Crystal & Symmetry & Functional & Result \\
\hline
rhombohedral BaBi$_2$O$_4$ & R$\bar{3}$m & r²SCAN+rVV10 & density of states effective mass for electrons 5.0 m_0; effective density of states in the conduction band at 300 K 2.8e+20 cm⁻³; CB1–CB2 separation 0.93 eV; m$_h$* 1.5 m_0; valence-band density-of-states effective mass 5.9 m_0; hole effective density of states (Nv) at 300 K 3.6e+20 cm⁻³ \\
trigonal Tl$_2$GeAs$_2$S$_6$ & P$\bar{3}$ & r²SCAN+rVV10 & density of states effective mass for electrons 0.38 m_0; effective density of states in the conduction band at 300 K 5.8e+18 cm⁻³; CB1–CB2 separation 1.38 eV; m$_h$* 1.1 m_0; valence-band density-of-states effective mass 5.0 m_0; hole effective density of states (Nv) at 300 K 2.8e+20 cm⁻³ \\
Na5MnI8 & Cmmm & r²SCAN+U+rVV10 & density of states effective mass for electrons 4.3 m_0; effective density of states in the conduction band at 300 K 2.3e+20 cm⁻³; E(next same-spin CB) − E(lowest CB) 4.25 eV; separation between the spin-up and spin-down conduction band minima 3.01 eV; m$_h$* 7.5 m_0; valence-band density-of-states effective mass 5.9 m_0 \\
triclinic C$_{16}$H$_{13}$BrN$_4$O$_4$S & P$\bar{1}$ & r²SCAN+rVV10 & density of states effective mass for electrons 11 m_0; effective density of states in the conduction band at 300 K 8.9e+20 cm⁻³; CB1–CB2 separation 0.03 eV; m$_h$* 7.6 m_0; valence-band density-of-states effective mass 6.7 m_0; hole effective density of states (Nv) at 300 K 4.3e+20 cm⁻³ \\